First-principles data

compound	space group	method	result
tetragonal GaPdLa2	P4/mmm	r2SCAN	cell volume V (Z = 1) 103.2 Å³
fluorite hafnium oxide	-	LAK	cell volume V (Z = 4) 130.4 Å³